Computed values

| compound | space group | functional | remark | result |
|---|---|---|---|---|
| tetragonal Sr2TiGeO6 | No. 123 | r2SCAN | - | unit cell volume (10 atoms) 114.8 Å³; volume per atom 11.48 Å³ |
| ZrSnGeSi3N8 | R3m | r2SCAN | - | volume of the conventional unit cell (hexagonal axes, Z = 3) 432.8 Å³; volume per atom 10.30 Å³ |
| tetragonal strontium calcium titanium oxide Sr3CaTi4O12 | No. 123 | HSE06 | - | volume of the unit cell 234.0 Å³; number of formula units Z 1; volume per atom 11.70 Å³ |
| tetragonal BiPS4 | No. 125 | HSE06+D3 | - | unit cell volume (Z = 2) 264.4 Å³; volume per atom 22.03 Å³ |
| monoclinic beryllium mercury selenide Be2HgSe3 | No. 9 | HSE06 | - | unit cell volume (Z = 4) 490.0 Å³ |
| cubic barium zirconium titanium sulfide Ba2ZrTiS6 | No. 225 | r2SCAN | - | cell volume V 954.9 Å³; number of atoms in the cell 40; volume per atom 23.87 Å³ |
| BaCoN | Pnma | r2SCAN | - | cell volume V 731.2 Å³; number of atoms in the cell 36 |
| KF | Pm-3m | HSE06 | - | cell volume V (Z = 1) 33.50 Å³; volume per atom 16.75 Å³ |
| rhombohedral cadmium sulfide CdS | No. 160 | r2SCAN | - | cell volume (hexagonal axes, 30 atoms) 760.2 Å³; volume per atom 25.34 Å³ |
| Zr2Cr3Ni | Cmcm | r2SCAN | - | volume of the conventional unit cell (Z = 4) 382.8 Å³ |
| tetragonal Mn-Ir-Zn compound MnIrZn2 | No. 123 | r2SCAN | - | unit cell volume (Z = 1) 55.16 Å³ |
| alpha-PbO2-type SnO2 | - | MACE-MPA-0 (machine-learned potential) | - | unit-cell volume (12 atoms) 147.4 Å³ |
| hexagonal hafnium gold mercury carbide Hf4AuHgC2 | No. 187 | r2SCAN | - | unit cell volume (Z = 1) 133.7 Å³ |
| hexagonal Mg2HgBN3 | No. 194 | LDA | - | volume of the conventional unit cell (14 atoms) 192.6 Å³ |
| monoclinic lithium cobalt fluoride LiCoF4 | No. 14 | MACE-MPA-0 (machine-learned potential) | not the ground state | unit cell volume 140.3 Å³; number of formula units Z 2 |
| tetragonal barium silver telluride BaAg2Te2 | No. 139 | HSEsol | - | unit cell volume 282.2 Å³; number of atoms in the cell 10 |